DFT results

Formula & Space group & Functional & Result \\
\hline
ZnMnFe$_{4}$O$_{8}$ & F$\bar{4}$3m & time-dependent r2SCAN & main peak of electron energy loss by TDDFT 23.6 eV \\
Sn$_{3}$MoO$_{6}$ & P2$_{1}$/c & r2SCAN+rVV10 & density 6.25 g/cm³; energy above competing phases 24 meV/atom; cohesive energy 5.14 eV/atom; states at Fermi level 0.06 per eV per atom \\